Compound; Space group; Method; Remark; Result
Au14ZnSn; P4/mmm, no. 123; DFT-r2SCAN; -; "gold 5d occupation number per atom 9.8; Au 5d-band center vs. EF (occupied states) -4.48 eV; zinc 3d occupation number per atom 10; Zn 3d-band center vs. EF (occupied states) -7.81 eV; tin 5s occupation number per atom 1.6; Sn 5s-band center vs. EF (occupied states) -7.82 eV"
CoCuGe; P4/nmm, no. 129; DFT-r2SCAN; -; "hyperbolic bandwidth 0.00 eV; average interband ε₂ between 800 and 2500 nm 40"
amorphous Se59As36Ge5; -; r2SCAN+rVV10; a learned potential made the glass; "average Born effective charge of As 1.56 e; average Born effective charge of Ge 2.47 e; average Born effective charge of Se -1.17 e"
C14H13BN6ORuS; P-1, no. 2; DFT-HSE06; -; "theoretical minimum direct energy gap 3.66 eV; theoretical band gap in the presence of spin-orbit coupling 3.63 eV"